## Ag2Co3Ni (space group C2/m, monoclinic)
GGA-PBEsol results
mean Ni-site bond distance (CN = 12): 2.672 angstrom